## Fe6CoPtPd2Ni2 (Cm)
DFT-PBEsol results
conventional cell volume: 289.7 Å³
number of atoms in the cell: 24

## Ga2Co2Y (I4/mmm)
DFT-PBEsol results
conventional cell volume (10 atoms): 155.7 Å³

## PbPtCo2O4 (P2/m)
DFT-PBE results
conventional cell volume (8 atoms): 95.47 Å³

## Ag2HgSiSTe3 (Cm)
PET-MAD-S 1.6 (machine-learned potential) results
conventional cell volume (Z = 2): 468.8 Å³
volume per atom: 29.30 Å³

## ordered Mg0.5Zn0.5O (Pmc2_1)
PET-MAD-S 1.6 (machine-learned potential) results
conventional cell volume (8 atoms): 94.43 Å³
volume per atom: 11.80 Å³

## Mg2Pb3S4Se (Imm2)
DFT-PBEsol results
conventional cell volume: 463.8 Å³
number of formula units Z: 2

## Ni9VTi2 (P4/mmm)
DFT-r2SCAN results
conventional cell volume: 135.4 Å³
number of formula units Z: 1
volume per atom: 11.28 Å³

## AlZnRhIr (P-43m)
MACE-MPA-0 (machine-learned potential) results
conventional cell volume: 219.2 Å³
number of formula units Z: 4
volume per atom: 13.70 Å³

## HgGa2Se2 (R-3m)
DFT-PBEsol results
conventional cell volume (hexagonal axes): 394.3 Å³
number of atoms in the cell: 15

## Ir2Mn (Pnma)
DFT-r2SCAN results
conventional cell volume: 166.0 Å³
number of formula units Z: 4

## AlCuRhSc (F-43m)
PET-OMAD-S (machine-learned potential) results
conventional cell volume: 233.6 Å³
number of formula units Z: 4
volume per atom: 14.60 Å³

## Ni3B (trinickel boride) (R-3c)
DFT-r2SCAN results
conventional cell volume (hexagonal axes): 235.2 Å³
number of formula units Z: 6

## BaTm2ZnO5 (Pnma)
r2SCAN0 results
conventional cell volume (Z = 4): 472.0 Å³

## Be4B (tetraberyllium boride) (P4/nmm)
r2SCAN+D3(BJ) results
conventional cell volume: 76.80 Å³
number of atoms in the cell: 10

## Pb2MgSnS4 (Pmm2)
DFT-r2SCAN results
conventional cell volume: 191.9 Å³
number of formula units Z: 1
volume per atom: 23.99 Å³

## MgO (Fm-3m)
DFT-r2SCAN results
conventional cell volume: 74.32 Å³
number of formula units Z: 4
volume per atom: 9.290 Å³

## SnHf2Rb2O7 (P-1)
DFT-r2SCAN results
conventional cell volume: 415.9 Å³
number of formula units Z: 2

## InBa2P2 (Cmc2_1)
DFT-r2SCAN results
conventional cell volume: 648.4 Å³
number of atoms in the cell: 20

## SnNi10Sb (C2/m)
DFT-HSE06 results
conventional cell volume: 282.8 Å³
number of atoms in the cell: 24

## SnNiAg (P4_2/mmc)
DFT-r2SCAN results
conventional cell volume: 108.8 Å³
number of atoms in the cell: 6

## TlLiO (P6_3mc)
rVV10 results
conventional cell volume: 102.2 Å³
number of formula units Z: 2

## DyZrHg2 (Fm-3m)
DFT-r2SCAN results
conventional cell volume: 372.6 Å³
number of formula units Z: 4

## Y2Cr3O12 (yttrium chromate(VI)) (C2)
r2SCAN+U results
conventional cell volume (Z = 2): 576.0 Å³
volume per atom: 16.94 Å³

## MoSc2O5 (P1)
DFT-r2SCAN results
conventional cell volume (Z = 5): 464.4 Å³